{"compound": "Ca5Ge3–Ge(001) interface", "method": "r2SCAN", "specific interfacial energy [J/m^2]": 0.13}
{"compound": "Sr–Si(110) interface", "method": "r2SCAN", "specific interfacial energy [J/m^2]": -0.31}
{"compound": "Gd–AlAs(110) interface", "method": "r2SCAN", "specific interfacial energy [J/m^2]": -1.94}
{"compound": "Os–GaAs(001) interface", "method": "r2SCAN", "specific interfacial energy [J/m^2]": 2.04}
{"compound": "ScSe–β-Ga2O3(100) interface", "method": "r2SCAN", "specific interfacial energy [J/m^2]": -3.30}
{"compound": "Er3Si5 on GaAs(001)", "method": "r2SCAN", "specific interfacial energy [J/m^2]": -0.04}
{"compound": "Ta on β-Ga2O3(-201)", "method": "r2SCAN", "specific interfacial energy [J/m^2]": -1.48}
{"compound": "Sc3Si5–Si(110) interface, with segregated Pd", "method": "r2SCAN", "specific interfacial energy [J/m^2]": 0.33}
{"compound": "PdZn–F-terminated diamond(110) interface", "method": "r2SCAN", "specific interfacial energy [J/m^2]": -3.16}
{"compound": "PdTe–GaN(000-1) interface", "method": "r2SCAN", "specific interfacial energy [J/m^2]": 1.48}
{"compound": "TiSe on Si(111)", "method": "r2SCAN", "specific interfacial energy [J/m^2]": 1.12}
{"compound": "RhSn2–AlGaN2(0001) interface", "method": "r2SCAN", "specific interfacial energy [J/m^2]": 1.57}
{"compound": "LaRu2–GaSb(110) interface", "method": "r2SCAN", "specific interfacial energy [J/m^2]": -0.92}
{"compound": "V–AlSb(001) interface", "method": "r2SCAN", "specific interfacial energy [J/m^2]": 0.528}
{"compound": "TiSi–Si(110) interface, with segregated C", "method": "r2SCAN", "specific interfacial energy [J/m^2]": 1.56}
{"compound": "Er2Pt–β-Ga2O3(-201) interface", "method": "r2SCAN", "specific interfacial energy [J/m^2]": -4.96}
{"compound": "RhGa on AlP(001)", "method": "r2SCAN", "specific interfacial energy [J/m^2]": 1.00}
{"compound": "IrSi on ZnS(110)", "method": "r2SCAN", "specific interfacial energy [J/m^2]": 1.82}
{"compound": "HfRu–ZnTe(001) interface", "method": "r2SCAN", "specific interfacial energy [J/m^2]": 0.97}
{"compound": "ZrRu on AlP(110)", "method": "r2SCAN", "specific interfacial energy [J/m^2]": 0.80}
{"compound": "Ti3Cu4–ZnS(001) interface", "method": "r2SCAN", "specific interfacial energy [J/m^2]": -0.79}
{"compound": "LaRu2–AlP(110) interface", "method": "r2SCAN", "specific interfacial energy [J/m^2]": -1.04}
{"compound": "ScSi–InGaP2(001) interface", "method": "r2SCAN", "specific interfacial energy [J/m^2]": -0.0679}
{"compound": "TiSi2 on Si(111), with segregated B", "method": "r2SCAN", "specific interfacial energy [J/m^2]": 1.34}